## RbK2Co3F9 (P1)
PBE+U results
cell volume: 443.4 Å³
number of atoms in the cell: 30
volume per atom: 14.78 Å³

## Ag3P11 (Cm)
DFT (PBEsol) results
cell volume (28 atoms): 554.5 Å³

## GaBP2 (I-42d)
DFT (r2SCAN) results
cell volume: 247.4 Å³
number of formula units Z: 4

## NdIrPt2Be2 (Pmma)
r2SCAN+rVV10 results
cell volume: 179.6 Å³
number of atoms in the cell: 12